1. RbFe2F7 in P4/mbm: r²SCAN+U conventional cell volume (Z = 2) 295.8 Å³, volume per atom 14.79 Å³
2. Pb3SeTe2 in P-3m1: PBEsol conventional cell volume (6 atoms) 189.9 Å³
3. PtS in R-3m: r²SCAN+rVV10 conventional cell volume (hexagonal axes) 225.0 Å³, number of formula units Z 6
4. Hf2CrN3 in Immm: PET-OMat-S (machine-learned potential) conventional cell volume 130.7 Å³, number of formula units Z 2
5. CeGa3 in P6_3/mmc: r2SCAN conventional cell volume (8 atoms) 163.1 Å³
6. Na2ThH6 in P-62m: r2SCAN conventional cell volume (Z = 1) 108.2 Å³
7. ScGaAs2O8 in P-4: r2SCAN conventional cell volume 220.5 Å³, number of atoms in the cell 12, volume per atom 18.38 Å³
8. LaAuAl in C2/m: PBEsol conventional cell volume (12 atoms) 291.7 Å³
9. Na2C2O4 in P21/c: r²SCAN+rVV10 conventional cell volume 181.1 Å³, number of atoms in the cell 16
10. BaMgZn2 in Amm2: HSE06 conventional cell volume (Z = 2) 225.2 Å³
11. RbZnSb in P6_3/mmc: r2SCAN conventional cell volume (6 atoms) 201.9 Å³
12. NbNi in Cmcm: MACE-MPA-0 (machine-learned potential) conventional cell volume (Z = 4) 117.2 Å³, volume per atom 14.65 Å³
13. PbTaF9 in C2/c: optB86b-vdW conventional cell volume (44 atoms) 642.0 Å³
14. HfSnO4 in P2/c: r²SCAN+rVV10 conventional cell volume 143.9 Å³, number of formula units Z 2
15. Zn4Si in I4/m: LDA conventional cell volume (10 atoms) 139.8 Å³
16. AlB3N3P in Amm2: vdW-DF3-opt2 conventional cell volume (16 atoms) 138.5 Å³
17. CsGeTeS2 in P1: PBEsol conventional cell volume 335.1 Å³, number of atoms in the cell 10
18. VNi4Al3 in P4/mmm: r2SCAN conventional cell volume 94.96 Å³, number of formula units Z 1
19. Hf2ZnGa5 in Cmmm: MS1 conventional cell volume (16 atoms) 264.9 Å³
20. AlPO4 in I-4: r²SCAN+rVV10 conventional cell volume (48 atoms) 877.4 Å³
21. chalcopyrite silver gallium ditelluride: PBE conventional cell volume 506.1 Å³, number of atoms in the cell 16
22. SiSn in P3m1: r2SCAN conventional cell volume (8 atoms) 217.2 Å³
23. Zr6AgAs2 in P-62m: r2SCAN conventional cell volume (Z = 1) 184.5 Å³
24. 2H-CuYO2: PBEsol conventional cell volume (Z = 2) 120.5 Å³
25. ZrOSe in I-4m2: SevenNet-0 (machine-learned potential) conventional cell volume 254.4 Å³, number of atoms in the cell 12
26. Ta8WRe3Au12 in Pm: r2SCAN conventional cell volume (Z = 1) 412.6 Å³
27. SrTiInSi2 in P4_2/mmc: r2SCAN conventional cell volume (Z = 2) 212.4 Å³
28. iron(II) hydroxide in P-3m1: HSE06+D3 conventional cell volume 40.70 Å³, number of formula units Z 1
29. MgTi3V5O16 in P1: r²SCAN+U conventional cell volume (25 atoms) 273.8 Å³
30. SiGe7 in Amm2: PBEsol conventional cell volume (16 atoms) 382.4 Å³
31. CaMg2NBi in P4/mmm: LDA conventional cell volume 91.25 Å³, number of atoms in the cell 5, volume per atom 18.25 Å³
32. BaLaAlO4 in I4mm: HSE06 conventional cell volume 188.4 Å³, number of atoms in the cell 14